ZrAg3Si in I4mm by r2SCAN => unit cell volume (10 atoms) 188.5 Å³, volume per atom 18.85 Å³
orthorhombic sodium tetrahydrogallate in Cmcm, orthorhombic by r2SCANh => volume of the unit cell (24 atoms) 312.2 Å³
Ni12Fe7O24 in C2/m by r2SCAN+U => volume of the unit cell (Z = 2) 868.6 Å³
orthorhombic SnGe$_{3}$Te$_{4}$ in Cmmm, orthorhombic by PBEsol => unit cell volume 447.6 Å³, number of formula units Z 2
CaSn2Sb in P4/mmm by r2SCAN+D3(BJ) => volume of the unit cell 105.6 Å³, number of atoms in the cell 4
tetragonal BaAl$_{2}$Ge$_{2}$ in I4/mmm, tetragonal by PBEsol => unit cell volume 227.5 Å³, number of atoms in the cell 10
KCrSnS4 in P2/m by r2SCAN => volume of the conventional unit cell 174.1 Å³, number of formula units Z 1
AgCuF6 in P312 by r2SCAN => cell volume V (Z = 1) 96.22 Å³
monoclinic Bi$_{2}$Sb$_{2}$SSe$_{5}$ in Pm, monoclinic by PET-OMAD-S+D3(BJ) (machine-learned potential) => conventional cell volume 252.3 Å³, number of formula units Z 1
trigonal Ga$_{2}$AlBSb$_{4}$ in P3m1, trigonal by r2SCAN+SOC => unit cell volume 210.2 Å³, number of formula units Z 1, volume per atom 26.27 Å³
Heusler Ni$_{2}$NbSn by r2SCAN0 => unit-cell volume 227.4 Å³, number of formula units Z 4
tetragonal cadmium sulphide in P4$_{2}$/mnm, tetragonal by PET-MAD-S 1.6 (machine-learned potential) => volume of the unit cell (Z = 4) 212.3 Å³, volume per atom 26.54 Å³
orthorhombic Ca$_{2}$PdCuAl$_{4}$ in Amm2, orthorhombic by PET-MAD-S 1.6 (machine-learned potential) => volume of the unit cell (Z = 2) 313.8 Å³, volume per atom 19.61 Å³
orthorhombic LiNiPdO$_{4}$ in Imma, orthorhombic by r2SCAN+U => cell volume V (28 atoms) 287.3 Å³
orthorhombic PtCd$_{3}$ in Pmmm, orthorhombic by HISS => cell volume V (4 atoms) 75.09 Å³
orthorhombic Pb$_{2}$SSe in Pmn2$_{1}$, orthorhombic by PBEsol => conventional cell volume 215.9 Å³, number of formula units Z 2, volume per atom 26.99 Å³
V2CrPd in Ama2 by PBEsol => unit cell volume 209.2 Å³, number of atoms in the cell 16
rhombohedral KHBr$_{2}$ in R-3m, rhombohedral by vdW-DF2 (remark: doubtful: it relaxed to a cell whose proportions differ from the given one's by over 8%) => unit cell volume (hexagonal axes) 432.1 Å³, number of formula units Z 3
triclinic ZnNi$_{9}$O$_{10}$ in P-1, triclinic by r2SCAN+U => volume of the conventional unit cell 184.2 Å³, number of formula units Z 1
monoclinic KCON$_{5}$ in P2$_{1}$/c, monoclinic by r2SCAN => conventional cell volume (32 atoms) 420.5 Å³
Sr4Cu4Si7Ge in Cm by PET-MAD-S 1.6 (machine-learned potential) => volume of the unit cell 617.5 Å³, number of atoms in the cell 32, volume per atom 19.30 Å³
tetragonal BaHfIr$_{5}$B$_{2}$ in P4/mmm, tetragonal by PBE => unit cell volume (Z = 1) 153.9 Å³
orthorhombic Zr$_{4}$CN$_{3}$ in Cmmm, orthorhombic by MS0 => unit-cell volume 196.6 Å³, number of formula units Z 2
orthorhombic KBeP in Pnma, orthorhombic by r2SCAN+rVV10 => unit-cell volume (Z = 4) 266.8 Å³